Calculated properties

Crystal  Space group  Method  CIE 1976 lightness  a* value  b*  Chroma C*
Zr2CoAu  P4/mmm, tetragonal  r²SCAN  73  0.00  5  5
U2SbN2  I4/mmm  r²SCAN  72  -3  0.00  3
RhPd4Cu5  P4/mmm  r²SCAN  82  1  3  3
Mg2NbPt3  P4/mmm, tetragonal  r²SCAN  81  6  3  7
LaY3Al2  Pmc21, orthorhombic  r²SCAN  78  1  2  3
Sr2PtCu3Sn4  P-4m2, tetragonal  r²SCAN  78  8  10  13
Y3Ru  Pnma, orthorhombic  r²SCAN  78  -1  -1  2
Sr3InO  C2/m  r2SCAN+rVV10  72  -6  15  16